CaPtAu2 (P4/mmm) | r2SCAN+SOC | cell volume V: 72.46 Å³ | number of atoms in the cell: 4
Mg2Sc3SbO9 (P3) | r2SCAN | unit cell volume: 337.8 Å³ | number of formula units Z: 2
Mg<sub>4</sub>BaSiAs<sub>2</sub> (No. 123) | r2SCAN+rVV10 | volume of the unit cell (Z = 1): 191.8 Å³
Pd2Al (Pnma) | PBE | volume of the unit cell: 176.6 Å³ | number of formula units Z: 4
VTi5C6 (C2/m) | r2SCAN | unit cell volume: 238.4 Å³ | number of formula units Z: 2
Sr<sub>2</sub>TeCl<sub>2</sub> (No. 164) | r2SCAN | cell volume: 161.4 Å³ | number of atoms in the cell: 5
SnHf<sub>2</sub>GeO<sub>8</sub> (No. 119) | PBEsol | cell volume V: 294.9 Å³ | number of formula units Z: 2 | volume per atom: 12.29 Å³
Al<sub>4</sub>P<sub>2</sub>BiSb (No. 25) | PBEsol | unit cell volume (Z = 1): 200.3 Å³ | volume per atom: 25.04 Å³
chalcopyrite MgSiP<sub>2</sub> | HSE06+D3 | cell volume V (Z = 4): 320.6 Å³
KGaSiS4 (I-4) | HSE06 | unit cell volume: 354.3 Å³ | number of formula units Z: 2
face-centered cubic Sn | rVV10 | unit cell volume (4 atoms): 116.7 Å³
Sm2Pt2O7 (Fd-3m) | r2SCAN | volume of the conventional unit cell: 1105 Å³ | number of atoms in the cell: 88